monoclinic Ga2O3, complex formed by titanium substituting for gallium and sulfur substituting for oxygen / r²SCAN / transition level above valence band (+3/+1): 0.38 eV / transition level above valence band (+1/0): 2.84 eV
BiMgO(AsO4) (space group P-1), (010) surface, ending in O over As, from the bulk band edges / HSE / surface electron affinity: 3.73 eV
MoCs2Cl6 (space group Fm-3m) / r2SCAN+U+rVV10 / net moment: 0.22 μB/atom
Ta2ReSn (space group P4/nmm) / r²SCAN / net moment: 0.00 μB/atom
Ca2LaZn2 (space group P4/mbm) / r²SCAN / states at the Fermi level per eV per atom of its element (Ca 3d): 0.53 / states at the Fermi level per eV per atom of its element (La 5d): 1.24 / states at the Fermi level per eV per atom of its element (La 4f): 0.16 / states at the Fermi level per eV per atom of its element (Zn 3d): 0.007
wurtzite BeO (space group P6_3mc) / PBEsol+D3(BJ) / calculated smallest direct gap: 7.483 eV; vs observed: band gap 10.6 eV
Ti2Ac2O7 (space group Cmc2_1) / r²SCAN / volume: 13.3 Å³/atom
InPd2Sr2 (space group C2/c) / r²SCAN / bulk modulus: 55 GPa
karrooite (MgTi2O5) (space group Cmcm) / r²SCAN / strongest infrared line: 421 cm-1 / strongest infrared line's intensity: 3461 km/mol / total infrared intensity: 11537 km/mol / highest polar longitudinal frequency: 904 cm-1
ZnLa2O4 (space group Pnma), negative charge carriers (e⁻) / r2SCAN + SOC / Seebeck coefficient at 600 K (doping 1e+18 per cm³): -520 μV/K / Seebeck coefficient at 600 K (doping 1e+19 per cm³): -324 μV/K / Seebeck coefficient at 600 K (doping 1e+20 per cm³): -146 μV/K
C8H13N2O5P (space group Pc) / r2SCAN+rVV10 / electrons per atom (filled shells, C 2p): 2.8 / band centre from the valence band top (filled shells, C 2p): -4.92 eV / electrons per atom (filled shells, H 1s): 0.6 / band centre from the valence band top (filled shells, H 1s): -5.29 eV / electrons per atom (filled shells, P 3p): 1.3 / band centre from the valence band top (filled shells, P 3p): -5.44 eV
Zr2TiC3 (space group P-3m1) / r²SCAN / interband ε2 (3 eV): 13 / interband ε2 (5 eV): 9.8
YGdI6 (space group C2) / r2SCAN+rVV10 / electron density of states mass: 28 m_e / effective density of conduction states at 300 K: 3.8e+21 per cm³ / distance to the next conduction band of its spin: 0.02 eV / distance to the conduction bottom of the other spin: 0.30 eV / hole mass: 1.2 m_e / hole mass within layers: 2.5 m_e
GaCu3Te4 (space group Pmn2_1) / r2SCAN+rVV10 / states at the Fermi level per eV per atom of its element (Cu 3d): 0.39 / states at the Fermi level per eV per atom of its element (Ga 4s): 0.010 / states at the Fermi level per eV per atom of its element (Ga 4p): 0.10 / states at the Fermi level per eV per atom of its element (Te 5s): 0.010 / states at the Fermi level per eV per atom of its element (Te 5p): 0.71
InTeI (space group P21/c) / r2SCAN+rVV10 / rms displacement along one axis at 298 K (In): 0.161 Å / rms displacement along one axis at 298 K (Te): 0.154 Å / rms displacement along one axis at 298 K (I): 0.193 Å
ScY2SbO7 (space group Imma) / r²SCAN / percent change of axes for 1 percent of volume (a): 0.38 / percent change of axes for 1 percent of volume (b): 0.29 / percent change of axes for 1 percent of volume (c): 0.33
Hg3KCs4F12 (space group Im-3m) / r²SCAN / net spin moment (with spin-orbit coupling): 0.96 μB per formula unit
RbCa2O6I (space group R-3) / r²SCAN / static permittivity: 8.6
DyPm3O6 (space group R-3) / r²SCAN / electron density of states mass: 0.47 m_e / effective density of conduction states at 300 K: 8.1e+18 per cm³ / distance to the next conduction band: 0.49 eV / hole mass: 6.9 m_e / hole density of states mass: 16 m_e / effective density of valence states at 300 K: 1.6e+21 per cm³
Ir3V (space group Pm-3m) / r²SCAN / lowest optical phonon at the zone centre (negative if imaginary): 120.0 cm⁻¹
Al2Sr3N4 (space group C2/c) / r²SCAN / elastic constant (C44): 71.5 GPa / elastic constant (C55): 58.8 GPa / elastic constant (C66): 64.0 GPa / elastic constant (C15): -27.3 GPa / elastic constant (C25): 13.9 GPa / elastic constant (C35): 12.0 GPa
Co4PdLa (space group Cmmm) / MACE-MPA-0 (machine-learned potential) / volume: 15.6 Å³/atom
rock salt MnO (space group Fm-3m), (100) slab / the study of adsorption in HSE06 (starting from r2SCAN's structures) / adsorption energy of CO by HSE06: -0.12 eV / adsorption energy of H2O by HSE06: -0.37 eV / adsorption energy of CO less that of H2O by HSE06: 0.25 eV
CaH4P2O4 (space group C2/c) / r2SCAN+rVV10 / mean Bader charge (Ca): 1.67 e / mean Bader charge (H): -0.58 e / mean Bader charge (P): 3.44 e / mean Bader charge (O): -1.56 e